Simulation summary

r²SCAN gives Te substituting for Ge or Si at the Si/Si0.75Ge0.25(001) interface (1.66×10¹⁴ per cm²) (remark: the alloy is an ordered stand-in) a dopant energy at the interface relative to that in bulk Si0.75Ge0.25 of -0.08 eV, a solute segregation energy ΔE_seg referenced to a bulk-like site in Si of -0.01 eV and a dopant energy in bulk Si relative to bulk Si0.75Ge0.25 of -0.07 eV.
PBEsol predicts that SnHfSi2O8 in Cmm2 has a transverse elastic wave velocity in the polycrystal of 4.458 km s⁻¹ and a θ_D from the mean sound velocity of 685.7 K.